| Compound | Space group | Functional | Remark | Ratio of bulk modulus to shear modulus | Longitudinal acoustic velocity [km s⁻¹] | Transverse elastic wave velocity v_t [km s⁻¹] | Mean sound speed [km s⁻¹] | Debye temperature (Θ_D) [K] | κ_min [W/(m·K)] |
|---|---|---|---|---|---|---|---|---|---|
| tetragonal BiGa2S4 | P4/nnc | DFT-r2SCAN | - | 1.24 | 3.36 | 2.10 | 2.31 | 235 | 0.49 |
| orthorhombic SrInAs | Pnma | r²SCAN+rVV10 | metallic, and in good metals electrons carry most of the heat | 1.80 | 3.77 | 2.13 | 2.37 | 230 | 0.47 |
| monoclinic MnTi(PO4)2 | P21/m | r²SCAN+U | - | 1.32 | 5.61 | 3.45 | 3.80 | 492 | 1.3 |
| monoclinic Rh2Al9 | P21/c | DFT-r2SCAN | metallic, and in good metals electrons carry most of the heat | 1.57 | 7.09 | 4.16 | 4.61 | 546 | 1.4 |
| trigonal GaCr3S6 | P3m1 | DFT-r2SCAN | - | 1.84 | 5.90 | 3.31 | 3.68 | 415 | 1.0 |
| cubic SrCaIr4 | F-43m | DFT-r2SCAN | metallic, and in good metals electrons carry most of the heat | 2.67 | 4.33 | 2.16 | 2.43 | 274 | 0.69 |
| tetragonal Ti2RuRh | P4/mmm | DFT-r2SCAN | metallic, and in good metals electrons carry most of the heat | 2.70 | 6.18 | 3.08 | 3.45 | 421 | 1.2 |
| Zr3Fe2Ga4 | C2/m | DFT-r2SCAN | metallic, and in good metals electrons carry most of the heat | 1.85 | 5.36 | 3.01 | 3.35 | 387 | 0.96 |
| CaMg2Cu2Si2 | R-3m | DFT-r2SCAN | metallic, and in good metals electrons carry most of the heat | 1.33 | 6.28 | 3.85 | 4.25 | 483 | 1.1 |
| Cs4Bi2MnCl12 | R-3m | r²SCAN+U+rVV10 | - | 1.96 | 2.91 | 1.61 | 1.79 | 169 | 0.34 |
| monoclinic La3Rh2Si4 | C2/m | DFT-r2SCAN | metallic, and in good metals electrons carry most of the heat | 2.33 | 4.96 | 2.59 | 2.90 | 309 | 0.72 |
| triclinic NaSc3(H2PO3)6(HPO3)2 | P-1 | DFT-r2SCAN | - | 1.67 | 4.85 | 2.80 | 3.11 | 410 | 1.1 |
| hexagonal Mg4RuIrSn2 | P-6m2 | DFT-r2SCAN | metallic, and in good metals electrons carry most of the heat | 2.36 | 4.73 | 2.46 | 2.75 | 306 | 0.75 |
| monoclinic Mg8Cu2Au | C2/m | DFT-r2SCAN | metallic, and in good metals electrons carry most of the heat | 2.05 | 4.65 | 2.53 | 2.82 | 316 | 0.76 |
| orthorhombic Sc2Zn2In | Cmmm | DFT-r2SCAN | metallic, and in good metals electrons carry most of the heat | 1.69 | 4.97 | 2.86 | 3.18 | 353 | 0.83 |
| MoCoB3 | Cmcm | DFT-r2SCAN | metallic, and in good metals electrons carry most of the heat | 1.73 | 8.71 | 4.98 | 5.53 | 813 | 2.5 |
| tetragonal CoGaCrO4 | P4122 | r²SCAN+U | - | 2.54 | 7.51 | 3.81 | 4.27 | 585 | 1.8 |
| Au5Al2 | C2/c | DFT-r2SCAN | metallic, and in good metals electrons carry most of the heat | 4.85 | 3.37 | 1.36 | 1.54 | 177 | 0.51 |
| hexagonal CaSiB | P-6m2 | DFT-r2SCAN | metallic, and in good metals electrons carry most of the heat | 1.14 | 8.83 | 5.62 | 6.18 | 732 | 1.8 |
| monoclinic La4PTe2Se | P2/m | r²SCAN+rVV10 | metallic, and in good metals electrons carry most of the heat | 1.85 | 4.30 | 2.41 | 2.68 | 255 | 0.52 |
| triclinic NiNb2Te2O10 | P-1 | r²SCAN+U | - | 1.24 | 4.98 | 3.11 | 3.42 | 436 | 1.1 |
| YPt2AlSi | P4/nmm | DFT-r2SCAN | metallic, and in good metals electrons carry most of the heat | 4.25 | 4.48 | 1.89 | 2.14 | 245 | 0.68 |
| cubic ScCo3C | Pm-3m | DFT-r2SCAN | metallic, and in good metals electrons carry most of the heat | 1.90 | 6.55 | 3.65 | 4.06 | 539 | 1.5 |
| tetragonal Ba2Pd7ZnP3 | I-4m2 | DFT-r2SCAN | metallic, and in good metals electrons carry most of the heat | 3.07 | 4.21 | 2.00 | 2.25 | 254 | 0.65 |